Calculated properties

With PBEsol+DMFT, we obtain for FeCuGa$_2$ [P4/mmm] (+2.4% axial strain in the [001] direction) a Sommerfeld parameter γ of 29.876 mJ/(mol K²).
Calculations on Ti$_3$OsIr [P4mm] with r²SCAN, harmonic, at constant volume yield a harmonic vibrational heat capacity at 298 K calculated with r2SCAN of 113.5 J/(mol K).
With r2SCAN, we obtain for Sr$_{11}$Ga$_4$Sn$_3$ [Fm-3m] a hull distance of 16 meV per atom, a cohesive energy E$_c$ of 2.86 eV/atom, a density of states at the Fermi level of 0.41 per eV per atom, an unenhanced Sommerfeld coefficient γ of 17.3 mJ/(mol K²), a theoretical density of 4.16 g/cm^3 and a formation enthalpy with spin-orbit coupling of -0.591 eV/atom.
With PBEsol+DMFT, we obtain for Cr2CoGe [F-43m] a Sommerfeld parameter γ of 33.416 mJ/(mol K²).
With PBEsol+DMFT, we obtain for Mn2Ti2CSi2 [I4/mmm] (on the lattice of Mn2Zr2CSi2) a Sommerfeld parameter γ of 50.204 mJ/(mol K²).
Calculations on Zr2ZnN [Cmcm] with r²SCAN, harmonic, at constant volume yield a harmonic vibrational heat capacity at 298 K calculated with r2SCAN of 86.8 J/(mol K).
Calculations on monoclinic V$_6$C$_5$ [C2/m] with r2SCAN yield a hull distance of 0.0 meV per atom, a cohesive energy E$_c$ of 6.67 eV/atom, a density of states at the Fermi level of 0.56 per eV per atom, an unenhanced Sommerfeld coefficient γ of 14.6 mJ/(mol K²) and a theoretical density of 5.70 g/cm^3.
With r2SCAN, we obtain for BaRhIrZn [R3m] a hull distance of 86 meV per atom, a cohesive energy E$_c$ of 4.33 eV/atom, a density of states at the Fermi level of 0.75 per eV per atom, an unenhanced Sommerfeld coefficient γ of 7.12 mJ/(mol K²), a theoretical density of 8.85 g/cm^3 and a formation enthalpy with spin-orbit coupling of -0.311 eV/atom.